First-principles data

YZn2Al3 [C2/m, No. 12] by r²SCAN => average QTAIM atomic volume of Y 16.1 Å^3, average QTAIM atomic volume of Zn 20.5 Å^3, average QTAIM atomic volume of Al 16.6 Å^3
Sr2Ag [C2/m, No. 12] by r²SCAN => real part ε1 of the complex permittivity for 633 nm light -7.3, imaginary permittivity ε″ at 633 nm 6.3
BaGaAlTe4 [P4/nbm, No. 125] by r²SCAN+rVV10 => calculated aV (lowest direct gap) 3.01 eV, bulk modulus B 25.8 GPa
Fr3OsO4 [I4/mmm, No. 139] by r²SCAN => total magnetic moment per atom 0.12 μ_B/atom
Zn2Sn2AsP3 [C2, No. 5] by r²SCAN + spin-orbit coupling (remark: The undoped crystal's own electrons and holes change the coefficient by 10 μV/K or more up to 10¹⁸ per cm³ at 900 K, and the second set's often at heavier doping and lower temperature too. Those values hang on the gap, and on giving electrons and holes the same relaxation time. r2SCAN usually makes a gap too narrow. HSE06 gives these bands a gap of 1.37 eV) => thermoelectric power of the undoped crystal along its lowest-resistivity direction at 600 K -432 μV/K, thermoelectric power of the undoped crystal along its lowest-resistivity direction at 900 K -250 μV/K, Seebeck coefficient α without doping (second most conductive axis, T = 600 K) -515 μV/K, Seebeck coefficient α without doping (second most conductive axis, T = 900 K) -303 μV/K, intrinsic Seebeck coefficient along the least conductive principal axis at 600 K -579 μV/K, intrinsic Seebeck coefficient along the least conductive principal axis at 900 K -330 μV/K
holmium mononitride (HoN) [Fm-3m, No. 225] by r²SCAN + spin-orbit coupling (remark: The undoped crystal's own electrons and holes change the coefficient by 10 μV/K or more up to 10¹⁹ per cm³ at 600 K and up to 10²⁰ at 900 K, and the second set's often at heavier doping and lower temperature too. Those values, of which some even have their sign reversed, hang on the gap, and on giving electrons and holes the same relaxation time. r2SCAN usually makes a gap too narrow. In the DFT code and without spin-orbit coupling, HSE06 gives these bands a gap of 0.89 eV) => thermoelectric power of the undoped crystal at 300 K with density-of-states scattering -495 μV/K, thermoelectric power of the undoped crystal at 600 K with density-of-states scattering -302 μV/K, thermoelectric power of the undoped crystal at 900 K with density-of-states scattering -235 μV/K
Ba2IrCu [R3m, No. 160] by r²SCAN => energy below which phonons contribute half of the electrical resistivity at 77 K 8.2 meV
NbWTa2Si4 [Pmm2, No. 25] by HISS => density of electronic states g(E) within roughly 0.2 eV on either side of the Fermi level 0.319 states/eV per atom
YZr2Al6 [P6/mmm] by r²SCAN => plasma frequency 4.47 eV, vF,rms 6.81 ×10⁵ m/s, figure of merit ρ0λ 17.2 ×10⁻¹⁶ Ω m², minimum plasma frequency 2.69 eV, highest plasma frequency ωp in any direction 6.74 eV, ρλ along the most favorable axis 8.06 ×10⁻¹⁶ Ω m²
AgHfO(PO4) [C2/c, No. 15] by r²SCAN => isochoric specific heat capacity (298 K) 0.358 J/(g K)
HfCuAg2 [P4, No. 75] by r²SCAN (remark: the magnetic order is undecided) => maximum magnetic moment on an individual atom 0.09 μB, magnetisation μ0M 0.01 T, absolute value of the spin polarization at EF 5 %, energy of the lowest non-ferromagnetic order relative to the ferromagnetic state 1 meV per magnetic atom
ScNiCu [Cmcm, No. 63] by r²SCAN => maximum phonon energy 33 meV